DFT results

At the HSE06 level, interstitial O in amorphous HfAl2O5 (mean over sites) (remark: this method failed its lab check; a learned potential made the glass; only 3 of 6 sites gave a value) shows a U_eff (q = 0) of 1.01 eV. According to HSE06, a fluorine-on-nitrogen substitution in amorphous SiN1.333 (site-averaged) (remark: this method failed its lab check in oxides; a learned potential made the glass; only 2 of 6 sites gave a value) has a U_eff (q = +1) of -1.86 eV. According to HSE06, a tin-on-silicon substitution in amorphous HfSiO4 (site-averaged) (remark: this method failed its lab check; a learned potential made the glass) has a U_eff (q = -1) of -0.84 eV. At the HSE06 level, interstitial H in amorphous Al2SiO5 (mean over sites) (remark: this method failed its lab check; a learned potential made the glass; HSE06 spreads holes too much in silica) shows a U_eff (q = 0) of -2.88 eV. At the HSE06 level, holes trapped by the film itself in amorphous Zr2Al2O7 (site-averaged) (remark: this method failed its lab check; a learned potential made the glass) shows a U_eff (q = +1) of -0.49 eV. According to HSE06, a niobium-on-scandium substitution in amorphous Sc2O3 (site-averaged) (remark: this method failed its lab check; a learned potential made the glass) has a U_eff (q = +1) of 0.62 eV and a U_eff (q = 0) of 0.43 eV. At the HSE06 level, a hydrogen vacancy in hydrogenated amorphous silicon, with 10% H (site-averaged) (remark: this method failed its lab check in oxides; a learned potential made the glass) shows a U_eff (q = 0) of 0.15 eV. According to HSE06, a sulfur-on-oxygen substitution in amorphous SiO2 (site-averaged) (remark: this method failed its lab check; a learned potential made the glass; HSE06 spreads holes too much in silica) has a U_eff (q = +1) of 0.55 eV and a U_eff (q = 0) of 6.03 eV.